1. ScTiAg4Al2 (P4/mmm): SOGGA11 conventional cell volume 143.2 Å³, number of formula units Z 1
2. ZrNb5C5 (C2/m): r²SCAN cell volume V 273.7 Å³, number of atoms in the cell 22
3. inverse spinel magnesium orthotitanate (Imma): SCAN+rVV10 conventional cell volume (28 atoms) 296.3 Å³
4. TiPdNiAl (F-43m): r²SCAN+rVV10 cell volume V (16 atoms) 219.2 Å³
5. Zr3Ta2C5 (R-3m): r²SCAN conventional cell volume (hexagonal axes, 30 atoms) 365.7 Å³, volume per atom 12.19 Å³
6. Au9Li (Pmmm): HISS unit cell volume 172.1 Å³, number of formula units Z 1
7. La2Ta2C3 (C2/m): GGA-PBEsol unit cell volume (Z = 2) 238.6 Å³, volume per atom 17.04 Å³
8. Ho2Fe7Ag4In12 (Cmmm): GGA-PBE unit cell volume 1034 Å³, number of formula units Z 2
9. KTe (P63/mmc): GGA-PBEsol volume of the unit cell (8 atoms) 320.2 Å³
10. GaAl3As2PSb (Cm): LDA unit cell volume 370.0 Å³, number of formula units Z 2
11. Cu7Sn (Fm-3m): r²SCAN unit cell volume 408.6 Å³, number of formula units Z 4
12. Ti7Cd2Ga2B8 (Pmn21): r²SCAN volume of the unit cell (38 atoms) 464.0 Å³
13. Mn16O3SeF24 (I222): r²SCAN+U unit cell volume (88 atoms) 1113 Å³
14. LiCuSiS3 (P21): r²SCAN+rVV10 volume of the conventional unit cell (12 atoms) 218.0 Å³, volume per atom 18.17 Å³
15. La3Nd2Sn4 (P21/c): r²SCAN+rVV10 cell volume V 578.2 Å³, number of atoms in the cell 18
16. Hf5CrMn6 (Immm): GGA-PBEsol (remark: doubtful) conventional cell volume 350.2 Å³, number of formula units Z 2
17. MoReS3Te (Pmn21): r²SCAN+D3(BJ) unit cell volume (Z = 2) 232.3 Å³, volume per atom 19.36 Å³
18. SnO2 (tin dioxide) (I41/amd): GGA-PBEsol unit cell volume (Z = 4) 345.9 Å³
19. V3S2 (R32): GGA-PBE cell volume (hexagonal axes, Z = 3) 215.6 Å³
20. CaTiF6 (calcium hexafluorotitanate) (R-3): r²SCAN+U conventional cell volume (hexagonal axes) 396.5 Å³, number of atoms in the cell 24
21. CuZnAsO4 (R3): HSE cell volume V (hexagonal axes, 126 atoms) 1745 Å³
22. Na2CaCu2As2 (Pm): r²SCAN unit-cell volume (Z = 1) 164.2 Å³
23. Mo4AlGeC2 (P-6m2): GGA-PBEsol volume of the unit cell 104.5 Å³, number of atoms in the cell 8, volume per atom 13.06 Å³
24. Na2Ti3O7 (P21/m): RPBE unit-cell volume (Z = 2) 308.4 Å³